Within r²SCAN+rVV10, orthorhombic Au2O3(110)/orthorhombic CsPbBr3(010) is found to have an interface separation energy of 1.50 J/m^2, a minimum atom–atom distance between film and substrate of 2.17 Å and an interfacial dipole of -0.516 eV.

Within r²SCAN+rVV10, Ba3Ce2UP6 in C2/m is found to have a plasma frequency of 0.16 eV, an rms Fermi velocity ⟨v_F²⟩^(1/2) of 0.14 ×10⁵ m/s, a ρ0 × λ of 292 ×10⁻¹⁶ Ω m², a minimum plasma frequency of 0.04 eV, a maximum plasma frequency of 0.19 eV and a resistivity–mean free path product along the best axis of 196 ×10⁻¹⁶ Ω m².

Within DFT-r2SCAN, Sc4Zr5 in I4/mmm is found to have a volume of 24 A^3/atom.

HfP2S7 in Fddd was studied in r²SCAN+rVV10, where its Pugh ratio (K/G) equals 1.33, its longitudinal elastic wave velocity (vl) equals 3.49 km s⁻¹, its transverse sound velocity equals 2.14 km s⁻¹, its vm equals 2.36 km s⁻¹, its Debye temperature TD equals 244 K and its κph,min equals 0.52 W/m·K.

Within a photodiode's simulation (drift-diffusion, with HSE06's gap and AMSET on r²SCAN's bands), orthorhombic Ba2SiO4 in Pnma is found to have a photodiode f_3dB of 0.12 GHz, a bandwidth-efficiency product of 0.02 GHz, a saturation photocurrent density of 54.7 A/cm² and a quantum efficiency η at λ = 193 nm of 13 %.

Within DFT-r2SCAN, ScBi2SbS6 in P1 is found to have a longest S–neighbour distance in the first coordination sphere of 3.274 Å.

Within DFT-r2SCAN, ordered ScMg0.5Zn1.5 in P4/mmm is found to have an ε2 at 0.5 eV excluding the intraband (Drude) term of 33, an ε2 at 0.75 eV excluding the intraband (Drude) term of 44, an ε2 at 1 eV excluding the intraband (Drude) term of 37, an ε2 at 1.25 eV excluding the intraband (Drude) term of 35, an ε2 at 1.5 eV excluding the intraband (Drude) term of 31 and an ε2 at 2 eV excluding the intraband (Drude) term of 19.

C2H18N8O8P2 in P-1 was studied in r²SCAN+rVV10, where its single-crystal elastic constant C11 equals 44.1 GPa, its single-crystal elastic constant C12 equals 17.8 GPa, its single-crystal elastic constant C13 equals 25.1 GPa, its single-crystal elastic constant C22 equals 28.6 GPa, its single-crystal elastic constant C23 equals 4.3 GPa and its single-crystal elastic constant C33 equals 52.4 GPa.

Mo2O2ICl7 in P1 (under 1 GPa) was studied in M06-SX, where its calculated Eg (direct) equals 1.465 eV.

Within r²SCAN+rVV10, PdAuBi4 in P21/c is found to have an enthalpy of formation of -0.1 eV per atom.

Within r²SCAN+rVV10, Ba3AuAs in C2/m is found to have a mean atoms-in-molecules (AIM) basin volume for Ba of 31.9 Å³, a mean atoms-in-molecules (AIM) basin volume for Au of 46.7 Å³ and a mean atoms-in-molecules (AIM) basin volume for As of 43.2 Å³.

Within DFT-r2SCAN, Ba2RhPdIn4 in Amm2 is found to have an unscreened Drude ħω_p of 3.73 eV, a minimum principal-axis bare plasma energy ħω_p,min of 3.60 eV, a lowest volume plasmon energy Ep of 10.72 eV, a plasmonic figure of merit −ε′/ε″ at 633 nm of 0.15, a solar absorptance of an opaque sample of 43 % and a daylight transmittance of a 10 nm film of 34 %.

A dilute La impurity in ZrBe2 in P6/mmm was studied in DFT-r2SCAN (remark: it replaces Zr), where its solution enthalpy at the solid solubility limit equals 2.01 eV and its volume difference relative to the pure host equals 10.2 Å³ per solute atom.

Within OFR2, La3SnO in Pm-3m (+1.6% biaxial strain in the (001) plane, other dimensions held) is found to have a N(E) within ~0.2 eV of EF of 0.988 states/eV per atom, an E_strained − E_unstrained of 6.971 meV per atom and a half-trace of the in-plane stress tensor (compression negative) of 2.718 GPa.

Al on Si's site in NiSi64 in R-3m was studied in r²SCAN, against HSE06's band edges, where its min(ET − EV, EC − ET) for the deepest defect level equals 0.36 eV and its acceptor energy level EA measured from the top of the valence band equals 0.36 eV.

Within r²SCAN+rVV10 with HSE06 band edges, Sb2Te3/ZrNCl bilayer is found to have a conduction band offset ΔEc (positive if lower in the bottom layer) of 0.069 eV.

BaSr2CaPd in P4/mmm was studied in MS-PBEl, where its N(E) within ~0.2 eV of EF equals 0.840 states/eV per atom.

C12H12O4 in C2/m (under 1.5 GPa) was studied in DFT (LDA), where its calculated Eg (direct) equals 4.044 eV.

NaPmSe2 in R-3m was studied in r²SCAN+rVV10, where its Pm 5d electron count per atom (filled states) equals 1.8, its Se 4p electron count per atom (filled states) equals 4.9 and its selenium 4p band centre (filled states only, valence band top at zero) equals -1.50 eV.

Within r²SCAN+rVV10 shifted to the HSE06 gap, Rb2NaUTe4 in P2/m is found to have a static index of refraction (electronic only) of 2.63, an ε∞ of 6.94, a n(589 nm) of 2.48, a long-wavelength birefringence of 0.426, a birefringence at 589 nm of 0.596 and a direct-transition absorption onset at α = 1 × 10⁴ cm⁻¹ of 1.06 eV.

Within DFT (LDA), Zr2FeIr in P4/mmm is found to have a N(E) within ~0.2 eV of EF of 0.636 states/eV per atom, an average electron speed at the Fermi level of 5.193 10⁵ m/s, a spin polarization around the Fermi energy of 33.57 % and a maximum local spin moment of 1.072 μ_B.

Within DFT-r2SCAN, CuCdAlSe3 in Cm is found to have a theoretical density of 5.112 g/cm3, an average nearest-neighbor distance ⟨dNN⟩ of 2.429 Å, an a of 13.47 Å, a unit-cell parameter b of 4.041 Å, a c lattice constant of 5.813 Å and a conventional-cell β of 115.4 deg.

Within DFT-r2SCAN, SrGaGe in P63/mmc is found to have a G-modulus of 40 GPa and a Young's modulus of 95 GPa.

a-(In2O3)0.852(MgO)0.148 was studied in r²SCAN+rVV10 (remark: a learned potential made the glass; this method failed its lab check; its conductivities tend to be low), where its kAF (T = 100 K) equals 0.449 W/m·K, its kAF (T = 150 K) equals 0.593 W/m·K, its kAF (T = 200 K) equals 0.692 W/m·K, its kAF (T = 250 K) equals 0.760 W/m·K, its kAF (T = 400 K) equals 0.860 W/m·K and its kAF (T = 500 K) equals 0.890 W/m·K.